Computed values

Calculations on rhombohedral PtCa4O6 (R-3c) with r²SCAN yield a volume of the conventional unit cell (hexagonal axes) of 842.8 Å³, a number of atoms in the cell of 66 and a volume per atom of 12.77 Å³. With GGA-PBEsol, we obtain for orthorhombic Co5PtFeMn (Pmmm) a volume of the conventional unit cell of 90.59 Å³ and a number of formula units Z of 1. Calculations on tetragonal Si2OS3 (P-4n2) with r2SCAN+rVV10 yield a volume of the conventional unit cell (Z = 4) of 517.0 Å³. Calculations on wurtzite BP with GFN1-xTB (tight binding) yield a volume of the conventional unit cell (4 atoms) of 47.93 Å³ and a volume per atom of 11.98 Å³. With r2SCAN+rVV10, we obtain for orthorhombic Bi3In3Hf12Cs (Amm2) a volume of the conventional unit cell of 964.8 Å³, a number of formula units Z of 2 and a volume per atom of 25.39 Å³. With GGA-PBEsol, we obtain for rhombohedral Al3Ga4InSb8 (R3m) a volume of the conventional unit cell (hexagonal axes) of 1420 Å³, a number of formula units Z of 3 and a volume per atom of 29.59 Å³. Calculations on orthorhombic Ga3AlAu2Ti2 (Fmmm) with r²SCAN yield a volume of the conventional unit cell (32 atoms) of 506.7 Å³ and a volume per atom of 15.83 Å³. Calculations on hcp Co with SevenNet-0 (machine-learned potential) yield a volume of the conventional unit cell of 21.56 Å³, a number of atoms in the cell of 2 and a volume per atom of 10.78 Å³. Calculations on orthorhombic TcMg2O4 (Imm2) with r²SCAN yield a volume of the conventional unit cell (28 atoms) of 304.6 Å³. Calculations on rhombohedral Rh3AlCo2S8 (R3m) with r2SCAN+rVV10 yield a volume of the conventional unit cell (hexagonal axes, 42 atoms) of 696.8 Å³. With r²SCAN, we obtain for tetragonal YCa2P (P4/nmm) a volume of the conventional unit cell of 2658 Å³, a number of formula units Z of 20 and a volume per atom of 33.22 Å³. Calculations on monoclinic Ca2Ge3O8 (C2/m) with HSE06 yield a volume of the conventional unit cell of 302.1 Å³ and a number of formula units Z of 2.